Computed values

## zircon-type VGdO4
r²SCAN results
CBM effective mass: 1.30 m_0

## Al2O3 in #148
r²SCAN results
CBM effective mass: 0.41 m_0

## PbPt2Ti2Si in #115
mTASK results
CBM effective mass: 1.31 m_0

## Rb2Ge3P3 in #12
r2SCAN+rVV10 results
CBM effective mass: 0.91 m_0